Computed values

We ran r²SCAN on Ni3PtO in Pm-3m and found that its principal component of the electric field gradient at the nickel site is 8.18 ×10²¹ V/m², its η of the EFG at Ni is 0.00, its unsigned quadrupole coupling constant (QCC) of Ni is 32.0 MHz, its highest ν<sub>NQR</sub>(Ni) is 16.0 MHz, its principal component of the electric field gradient at the oxygen site is 0.10 ×10²¹ V/m² and its η of the EFG at O is 0.00.
When Ag2CuBr2Cl in Cmc21 is calculated with r2SCAN+rVV10, the principal component of the electric field gradient at the silver site is 7.21 ×10²¹ V/m², the η of the EFG at Ag is 0.26, the principal component of the electric field gradient at the copper site is 4.81 ×10²¹ V/m², the η of the EFG at Cu is 0.69, the unsigned quadrupole coupling constant (QCC) of Cu is 25.6 MHz and the highest ν<sub>NQR</sub>(Cu) is 13.8 MHz.
We ran r²SCAN on InNOZn in No. 26 and found that its principal component of the electric field gradient at the zinc site is -7.79 ×10²¹ V/m², its η of the EFG at Zn is 0.52, its unsigned quadrupole coupling constant (QCC) of Zn is 23.0 MHz, its highest ν<sub>NQR</sub>(Zn) is 6.58 MHz, its principal component of the electric field gradient at the indium site is -10.9 ×10²¹ V/m² and its η of the EFG at In is 0.67.
We ran r²SCAN on NaCuTiS3 in Pnma and found that its principal component of the electric field gradient at the sodium site is 0.40 ×10²¹ V/m², its η of the EFG at Na is 0.43, its unsigned quadrupole coupling constant (QCC) of Na is 0.993 MHz, its highest ν<sub>NQR</sub>(Na) is 0.512 MHz, its principal component of the electric field gradient at the copper site is 1.62 ×10²¹ V/m² and its η of the EFG at Cu is 0.43.
We ran r²SCAN on Ge<sub>2</sub>In<sub>3</sub>RuY<sub>3</sub> in No. 189 and found that its principal component of the electric field gradient at the indium site is -18.9 ×10²¹ V/m², its η of the EFG at In is 0.32, its unsigned quadrupole coupling constant (QCC) of In is 353 MHz, its highest ν<sub>NQR</sub>(In) is 58.4 MHz, its principal component of the electric field gradient at the germanium site is -7.76 ×10²¹ V/m² and its η of the EFG at Ge is 0.00.
When B<sub>2</sub>BaO<sub>6</sub>Y in No. 15 is calculated with r²SCAN, the principal component of the electric field gradient at the barium site is -6.33 ×10²¹ V/m², the η of the EFG at Ba is 0.62, the unsigned quadrupole coupling constant (QCC) of Ba is 36.1 MHz, the highest ν<sub>NQR</sub>(Ba) is 19.2 MHz, the principal component of the electric field gradient at the yttrium site is -5.69 ×10²¹ V/m² and the η of the EFG at Y is 0.49.
We ran r²SCAN on CTeTi<sub>3</sub> in No. 63 and found that its principal component of the electric field gradient at the carbon site is -0.38 ×10²¹ V/m², its η of the EFG at C is 0.07, its principal component of the electric field gradient at the tellurium site is -10.6 ×10²¹ V/m² and its η of the EFG at Te is 0.37.
When Cs2KSb in P63/mmc is calculated with r2SCAN+rVV10, the principal component of the electric field gradient at the cesium site is -4.20 ×10²¹ V/m², the η of the EFG at Cs is 0.00, the unsigned quadrupole coupling constant (QCC) of Cs is 0.348 MHz, the highest ν<sub>NQR</sub>(Cs) is 0.075 MHz, the principal component of the electric field gradient at the potassium site is 3.90 ×10²¹ V/m² and the η of the EFG at K is 0.00.
We ran r2SCAN+rVV10 on monoclinic Cl2Cu2FrI in P21/m and found that its principal component of the electric field gradient at the francium site is -5.53 ×10²¹ V/m², its η of the EFG at Fr is 0.89, its principal component of the electric field gradient at the copper site is 2.62 ×10²¹ V/m², its η of the EFG at Cu is 0.95, its unsigned quadrupole coupling constant (QCC) of Cu is 13.9 MHz and its highest ν<sub>NQR</sub>(Cu) is 7.96 MHz.
When RhSc<sub>2</sub>Si<sub>2</sub> in No. 127 is calculated with r²SCAN, the principal component of the electric field gradient at the silicon site is 2.35 ×10²¹ V/m² and the η of the EFG at Si is 0.73.
When Cu<sub>2</sub>FS in No. 166 is calculated with r²SCAN, the principal component of the electric field gradient at the copper site is -5.92 ×10²¹ V/m², the η of the EFG at Cu is 0.00, the unsigned quadrupole coupling constant (QCC) of Cu is 31.5 MHz, the highest ν<sub>NQR</sub>(Cu) is 15.7 MHz, the principal component of the electric field gradient at the sulfur site is -10.6 ×10²¹ V/m² and the η of the EFG at S is 0.00.
When Mg2Ag2Au3 in C2/m is calculated with r²SCAN, the principal component of the electric field gradient at the magnesium site is 0.42 ×10²¹ V/m², the η of the EFG at Mg is 0.71, the unsigned quadrupole coupling constant (QCC) of Mg is 2.01 MHz, the highest ν<sub>NQR</sub>(Mg) is 0.559 MHz, the principal component of the electric field gradient at the silver site is -3.62 ×10²¹ V/m² and the η of the EFG at Ag is 0.16.